Compound  Symmetry  Theory  Wire-grid polarisation extinction ratio for 365 nm light [dB]  Transmittance of the wire-grid polariser at a wavelength of 365 nm [%]
ScCr2SbO8  Cm  Meep, on r2SCAN+U with the gap of HSE06  4.1  86
Sc5O7  C2/m  Meep, on r2SCAN  0.3  95
Mg6GaGe2  Immm  Meep, on r2SCAN  38.7  70